Calculated properties

BEEF-vdW gives TiVTaS6 (P3m1) (remark: doubtful: it relaxed to a cell whose proportions differ from the given one's by over 8%) a volume of the conventional unit cell (Z = 1) of 183.8 Å³.

r²SCAN gives Sn₅Se₆ (C2/m, #12) a volume of the conventional unit cell (22 atoms) of 609.0 Å³.

LDA predicts that MgRu2Al3 (P4/mmm) has a volume of the conventional unit cell of 86.15 Å³ and a number of formula units Z of 1.

HSE predicts that AgAlSe₂ (R3̄m, #166) has a volume of the conventional unit cell (hexagonal axes, 12 atoms) of 279.1 Å³.

PBE+D3(BJ) gives gamma-InSe a volume of the conventional unit cell (hexagonal axes, Z = 6) of 351.5 Å³.

OFR2 predicts that WMnFeZn (F4̄3m, #216) has a volume of the conventional unit cell (Z = 4) of 195.6 Å³ and a volume per atom of 12.23 Å³.

TPSS gives GaAlSb₂ (P4̄m2, #115) a volume of the conventional unit cell of 118.6 Å³ and a number of formula units Z of 1.

r2SCAN+rVV10 predicts that KErTe₂ (R3̄m, #166) has a volume of the conventional unit cell (hexagonal axes, Z = 3) of 410.9 Å³.

r²SCAN gives Ca₆PbO₈ (Fm3̄m, #225) a volume of the conventional unit cell of 882.0 Å³ and a number of atoms in the cell of 60.

r²SCAN predicts that T-YTaO₄ has a volume of the conventional unit cell (24 atoms) of 296.2 Å³.

GGA-PBEsol predicts that Ir₂ZnAl (Fm3̄m, #225) has a volume of the conventional unit cell of 213.6 Å³ and a number of formula units Z of 4.

GGA-PBEsol predicts that Ti2SO2 (C2) has a volume of the conventional unit cell (20 atoms) of 250.1 Å³ and a volume per atom of 12.50 Å³.

r²SCAN gives CaAu₂ZnGa (I4̄m2, #119) a volume of the conventional unit cell (10 atoms) of 201.8 Å³.

GGA-PBEsol gives ScTiTa₂O₈ (P2, #3) a volume of the conventional unit cell of 135.9 Å³ and a number of formula units Z of 1.

PET-OMat-S (machine-learned potential) predicts that Cs2Rb2KNaAs2 (P3m1) has a volume of the conventional unit cell of 338.3 Å³ and a number of formula units Z of 1.

PET-OMat-S (machine-learned potential) predicts that CuAl₃ (P4/mmm, #123) has a volume of the conventional unit cell (4 atoms) of 59.48 Å³ and a volume per atom of 14.87 Å³.

r2SCAN+rVV10 gives TaF₅ (Pnma, #62) a volume of the conventional unit cell of 370.6 Å³ and a number of formula units Z of 4.

optB88-vdW gives AcKSe₂ (R3̄m, #166) a volume of the conventional unit cell (hexagonal axes) of 410.8 Å³ and a number of formula units Z of 3.

HSE predicts that Ti₂CuAu₃In₂ (P4̄m2, #115) has a volume of the conventional unit cell of 140.9 Å³ and a number of formula units Z of 1.

r²SCAN predicts that ZrCoGe3 (Cmmm) has a volume of the conventional unit cell of 329.4 Å³ and a number of formula units Z of 4.

r²SCAN gives Ta2NbSiC4 (P3m1) a volume of the conventional unit cell (8 atoms) of 105.1 Å³.

HSE predicts that W₃Ni₂ (C2/m, #12) has a volume of the conventional unit cell (Z = 2) of 135.9 Å³.

r²SCAN gives Cu₇O₈ (Fmmm, #69) a volume of the conventional unit cell (60 atoms) of 666.6 Å³.

SevenNet-l3i5 (machine-learned potential) gives Mg₃CdF₈ (Cmcm, #63) a volume of the conventional unit cell (48 atoms) of 599.0 Å³.

r2SCAN+rVV10 predicts that Al(NO₃)₂F (C2/c, #15) has a volume of the conventional unit cell (Z = 4) of 442.8 Å³.

AM05 gives rock-salt SrS (Fm-3m) a volume of the conventional unit cell of 217.8 Å³ and a number of atoms in the cell of 8.

PET-MAD-S 1.6 (machine-learned potential) gives Ag2S (Pn-3m) a volume of the conventional unit cell of 159.7 Å³ and a number of atoms in the cell of 6.

r2SCAN+rVV10 gives Mg(BF4)F (C2/c) a volume of the conventional unit cell of 314.7 Å³ and a number of formula units Z of 4.

r²SCAN gives CuMg2ScSe4 (Cm) a volume of the conventional unit cell of 361.0 Å³ and a number of atoms in the cell of 16.

LAK predicts that LaScAsTe (R3m, #160) has a volume of the conventional unit cell (hexagonal axes) of 340.4 Å³ and a number of atoms in the cell of 12.

GGA-PBE predicts that Zr2Be4H3 (P-6m2) has a volume of the conventional unit cell (9 atoms) of 82.62 Å³.

HSE06+D3 predicts that PdPtBr₄ (C2/c, #15) has a volume of the conventional unit cell (Z = 4) of 594.5 Å³ and a volume per atom of 24.77 Å³.